Simulation summary

crystal	symmetry	method	remark	result
Cu₃O₁₂Sn₄Sr	Im3̄	harmonic phonons (r2SCAN+U, with PBEsol+U's Born charges)	-	high-to-low edge ratio of the lowest vibrational band gap in r2SCAN with a Hubbard U correction (1 if no gap exists) 1.07; phonon zero-point energy E_ZP from r2SCAN with a Hubbard U correction 65.2 meV per atom; phonon entropy at 298 K calculated with r²SCAN+U 384 J/(mol K); harmonic lattice specific heat at T = 298 K at the r²SCAN+U level 386 J/(mol K)
TaCoIr2	I-4m2	PBEsol+DMFT	-	γ 9.844 mJ/(mol K²)
Cu₂La₂P₃	C2/m	DFT (r2SCAN)	-	energy above the convex hull 19 meV per atom; cohesion energy 4.78 eV atom⁻¹; DOS at the Fermi level 0.03 per eV per atom; unrenormalized Sommerfeld coefficient γ_0 0.49 mJ/(mol K²); ρ 5.81 g/cm3
a-Se₆₂Ge₂₅Ga₁₃	-	r2SCAN+rVV10	a learned potential made the glass	S_vib at room temperature 4.67 k_B per atom; zero point energy E_ZP 28.3 meV per atom
MnPdAs	P-62m	r2SCAN, harmonic	-	upper-to-lower edge frequency ratio of the lowest phonon band gap (r2SCAN, 1 if no gap) 1.09; ZPVE (r²SCAN) 23.5 meV per atom; DFT (r2SCAN) vibrational entropy at T = 298 K 123.9 J/(mol K)
RuSc₂Si₂	C2/m	DFT (r2SCAN)	-	isochoric molar heat capacity at 50 K 16.5 J/(mol K); isochoric molar heat capacity at 100 K 55.5 J/(mol K); isochoric molar heat capacity at 200 K 96.5 J/(mol K); isochoric molar heat capacity at 298 K 110.5 J/(mol K); isochoric molar heat capacity at 600 K 121.0 J/(mol K); isochoric molar heat capacity at 1000 K 123.5 J/(mol K)
Ba₂Li₃N₄Nb	C2/c	DFT (r2SCAN)	-	vibrational contribution to the entropy at 50 K 26 J/(mol K); vibrational contribution to the entropy at 100 K 74 J/(mol K); vibrational contribution to the entropy at 200 K 163 J/(mol K); vibrational contribution to the entropy at 298 K 236 J/(mol K); vibrational contribution to the entropy at 600 K 388 J/(mol K); vibrational contribution to the entropy at 1000 K 510 J/(mol K)
In2CrVO6	R3	r2SCAN+U	-	vibrational contribution to the entropy at 50 K 9 J/(mol K); vibrational contribution to the entropy at 100 K 38 J/(mol K); vibrational contribution to the entropy at 200 K 112 J/(mol K); vibrational contribution to the entropy at 298 K 180 J/(mol K); vibrational contribution to the entropy at 600 K 331 J/(mol K); vibrational contribution to the entropy at 1000 K 453 J/(mol K)
AuSn₄Zn₂	R3̄m	DFT (r2SCAN)	-	energy above the convex hull 121 meV per atom; cohesion energy 2.74 eV atom⁻¹; DOS at the Fermi level 0.28 per eV per atom; unrenormalized Sommerfeld coefficient γ_0 4.62 mJ/(mol K²); ρ 8.11 g/cm3; ΔE_f with SOC 0.033 eV atom⁻¹
strontium disilicide (SrSi₂)	P3̄m1	DFT (PBEsol)	-	average linear CTE at room temperature 11.43 ×10⁻⁶ K⁻¹; Gruneisen gamma at room temperature 1.135; heat capacity at constant pressure (300 K) 68.70 J/(mol K); S(298.15 K) 87.33 J/(mol K)
RhRuSi₂	Cm	DFT (r2SCAN)	-	energy above the convex hull 81 meV per atom; cohesion energy 5.94 eV atom⁻¹; DOS at the Fermi level 0.29 per eV per atom; unrenormalized Sommerfeld coefficient γ_0 2.76 mJ/(mol K²); ρ 8.45 g/cm3
Ag₆F₁₂Sb	R3̄	DFT (r2SCAN)	-	isochoric molar heat capacity at 50 K 171 J/(mol K); isochoric molar heat capacity at 100 K 287 J/(mol K); isochoric molar heat capacity at 200 K 388 J/(mol K); isochoric molar heat capacity at 298 K 426 J/(mol K); isochoric molar heat capacity at 600 K 460 J/(mol K); isochoric molar heat capacity at 1000 K 469 J/(mol K)